First-principles data

| crystal | functional | remark | S_vib(300 K) [k_B per atom] | zero-point energy [meV per atom] |
|---|---|---|---|---|
| amorphous Ni55P23Ta17W5 | r2SCAN meta-GGA | a learned potential made the glass | 3.63 | 38.3 |
| amorphous Hf70Al25Si5 oxynitride with 50% N | r²SCAN+rVV10 | a learned potential made the glass | 2.26 | 75.0 |